| Formula | Space group | Case | Functional | Remark | Result |
|---|---|---|---|---|---|
| chalcopyrite GaCuS2 | - | scandium substitutional on copper, 1 in 10 | r²SCAN | - | ΔE_sub 0.15 eV |
| barytocalcite Ba0.5Ca0.5CO3 | - | - | r²SCAN | - | effective mass of holes in the b direction 1.7 m₀; hole effective mass at 11° from the a axis 2.7 m₀; valence-band hole effective mass at an angle of 11° to the reciprocal axis c* 22 m₀ |
| Zr2Nb4C3As3 | C2/c | - | r²SCAN | - | Vzz at the Zr nucleus -2.40 ×10²¹ V/m²; quadrupole asymmetry parameter for zirconium 0.31; magnitude of the Zr quadrupole coupling constant 10.2 MHz; highest pure quadrupole resonance frequency of zirconium 3.01 MHz |
| C21H34O4SSi | P1 | - | r2SCAN+rVV10 | - | electron effective mass along an axis tilted 8 degrees from [1−10] 3.6 m₀; electron effective mass along an axis tilted 4 degrees from [110] 15 m₀ |
| ErW(CN)8·4H2O | P4/nmm | - | r2SCAN+rVV10 | - | density-of-states mass of conduction electrons 15 m₀; effective conduction band density of states (300 K) 1.4e+21 per cm³; ΔE to next CB (same spin) 0.00 eV; hole effective mass mh* 18 m₀; m*_DOS,h 14 m₀; VB effective density of states at 300 K 1.3e+21 per cm³ |
| FrAgN2O6 | C2/m | - | r²SCAN | - | hole mass parallel to the c-axis 3.6 m₀; effective mass of holes in the b direction 16 m₀ |
| Mg4Zn2Se5Te | P3m1 | - | BEEF-vdW | - | average electron effective mass 0.16 m₀ |
| Bi3Mn4O15N | P312 | - | r2SCAN+U+rVV10 | - | formation enthalpy -1.53 eV atom⁻¹ |
| Ru3Ba2O9 | I23 | (100) surface plane, top layer a half-occupied layer of Ba, then a half-occupied layer of O, a half-occupied layer of O, a half-occupied layer of Ba and RuO3 | r²SCAN | - | scalar surface stress ½ Tr f (positive if tensile) 0.7 N/m |
| SnFr2I6 | Fm-3m | - | r2SCAN+rVV10 | - | distance to the convex hull 0.0 meV per atom; ρ_calc 5.52 g/cc; DFT+SOC formation energy -1.056 eV atom⁻¹ |
| Sn6Ag4AuCo | P-3m1 | - | MACE-MPA-0 (machine-learned potential) | - | mean atomic volume 22.6 Å³/atom |
| cubic Mo2HfO8 | P213 | - | TASK | - | calculated TASK lowest direct band gap minus fundamental band gap 0.08 eV |
| NiSi on AlGaAs2(001) | - | - | r2SCAN with HSE06 band edges | this method failed a lab check: a barrier's change between two contacts on one III–V crystal; this method failed a lab check: a barrier's change between two nitrides or other such compounds on Si or Ge | n-type Schottky barrier height 0.802 eV; p-type Schottky barrier height 0.938 eV |
| FeCoNiO4 | Imma | at 300 K | r2SCAN+U | - | phonon frequency below which 50% of the heat is carried 86 cm⁻¹; phonon frequency below which 90% of the heat is carried 214 cm⁻¹ |
| C2H9AsN4O4S | P-1 | - | r2SCAN+rVV10 | - | distance to the convex hull 94 meV per atom; atomisation energy per atom 4.09 eV atom⁻¹; ρ_calc 2.02 g/cc |
| Ta8Cu3S24 | Pm | - | r²SCAN | - | 3d-projected local density of states at the Fermi level per eV per copper atom 0.046; 5d-projected local density of states at the Fermi level per eV per tantalum atom 0.40; 3p-projected local density of states at the Fermi level per eV per sulfur atom 0.058 |
| Ti2ZrCaO7 | P-1 | - | r²SCAN | - | second-order elastic constant C11 264 GPa; second-order elastic constant C12 99.7 GPa; second-order elastic constant C13 133 GPa; second-order elastic constant C22 273 GPa; second-order elastic constant C23 131 GPa; second-order elastic constant C33 321 GPa |
| NiRh4Ge2 | R-3m | - | r²SCAN | - | abs. cross section per particle volume (small sphere in water, 400–700 nm) 15 μm²/μm³; abs. cross section per particle volume (small sphere in water, 700–1350 nm) 4.5 μm²/μm³ |
| FeSr3N3 | P63/m | at 300 K | r²SCAN | - | phonon frequency below which 50% of the heat is carried 44 cm⁻¹; phonon frequency below which 90% of the heat is carried 118 cm⁻¹ |
| Cu2BiLaO2S2 | P4mm | oxygen vacancy | DD-RSH-CAM | further charges may be stable | transition level (0/2+) above Ev 1.04 eV; transition level (0/2+) below Ec 0.72 eV |
| MgBa2P2 | Cmc21 | (100) surface plane, 4.4 Å film | r²SCAN | - | surface IP 2.43 eV |
| CdKSb | P63/mmc | - | r²SCAN | - | ρ_calc 4.377 g/cc; ⟨dNN⟩ 3.122 Å; cell length a 4.830 Å; mean bond length between the Cd site and its 3 nearest neighbours 2.789 Å |
| RuBaP | P4/nmm | - | GGA-PBEsol | - | lowest zone-center optical phonon frequency (negative if imaginary) 62.31 cm⁻¹ |
| TmAl2 | Fd-3m | - | r²SCAN | - | formation enthalpy -0.57 eV atom⁻¹ |
| Nb5Au | P4/mmm | - | GGA-PBEsol | - | calculated VBM–CBM gap 0.00 eV |
| ZnO | - | zinc vacancy neighboring an aluminum substitutional on zinc | HSE | shallow levels aren't counted | most positive stable charge state 1 e; q_min (most negative stable charge) -1 e |
| Re3Sc2Si4 | P41212 | - | r²SCAN | - | 3d-projected local density of states at the Fermi level per eV per scandium atom 0.18; 5d-projected local density of states at the Fermi level per eV per rhenium atom 0.45; 3p-projected local density of states at the Fermi level per eV per silicon atom 0.085 |
| ordered Zr0.25Ti0.75S2 | R-3m | - | r²SCAN | doubtful: the cell and its end members may not have kept one structure | ΔH_mix relative to TiS2 (Fd-3m) and ZrS2 (Fd-3m) 10.52 meV per atom |
| MoV2Te6 | C2/m | -2.25% uniaxial strain along [010], other dimensions held | rVV10 | - | lowest zone-center optical phonon frequency (negative if imaginary) 54.29 cm⁻¹ |
| Sr2PN3 | Cmce | - | HSE | - | high-frequency dielectric constant 4.49; refractive index (RI) 2.12; birefringence Δn 0.035; reflectance R (hν < Eg) 0.129; electronic part of the polarisability (αel) 11.1 Å³ per formula unit |
| AuCoSr2P2 | P-6m2 | - | r²SCAN | - | formation enthalpy -0.82 eV atom⁻¹ |
| gamma-V2CoO6 | - | - | r2SCAN+U shifted to the HSE06 gap | - | photon energy at which the direct absorption coefficient reaches 1 μm⁻¹ 2.88 eV; calculated offset of the absorption onset above the band gap 0.21 eV; photon energy at which the direct absorption coefficient reaches 10 μm⁻¹ 3.27 eV; α_dir(589 nm) 0.00 per μm; theoretical maximum power conversion efficiency of a 0.5 μm thick solar cell from direct absorption 5.5 % |